DFT results

defect chalcopyrite ZnGa2Te4 was studied in r²SCAN+rVV10, where its maximum phonon wavenumber equals 226 cm^-1, its highest Γ-point LO phonon wavenumber equals 226 cm^-1, its phonon band centre equals 129 cm^-1, its TD derived from the average phonon frequency equals 247 K, its largest gap in the vibrational density of states (VDOS) equals 19 cm^-1 and its E_ZPE equals 23.9 meV/atom.
The (010) surface of ScB2C2 (Pbam) (ending in half a plane of BC over BC) was studied in r2SCAN, where its work function equals 5.06 eV.